According to HSE06, Li3Cr2PaTe6 (C2/m) has a calculated E_g (one spin channel) of 2.01 eV.